Calculated properties

| compound | space group | theory | result |
|---|---|---|---|
| AlBa2Pd | R3m | r²SCAN+rVV10 | volume of the conventional unit cell (hexagonal axes, Z = 3) 458.3 Å³; volume per atom 38.19 Å³ |
| xenotime O4PTb | - | MS2 | volume of the conventional unit cell (Z = 4) 287.3 Å³ |
| CsKSeTe | P3m1 | DFT (r2SCAN) | volume of the conventional unit cell 179.4 Å³; number of formula units Z 1; volume per atom 44.85 Å³ |
| LuIn2Ga2N5 | Imm2 | DFT (LDA) | volume of the conventional unit cell (20 atoms) 271.4 Å³ |
| YRh2SnSi | P4/nmm | DFT (r2SCAN) | volume of the conventional unit cell 182.9 Å³; number of atoms in the cell 10 |
| NaO3Tc | Pnma | DFT (r2SCAN) | volume of the conventional unit cell 219.2 Å³; number of atoms in the cell 20 |
| Ba2In5Mg5 | Pmmm | DFT (r2SCAN) | volume of the conventional unit cell (12 atoms) 343.4 Å³ |
| AsSbSe3 | R3m | DFT (LDA) | volume of the conventional unit cell (hexagonal axes, Z = 3) 353.5 Å³ |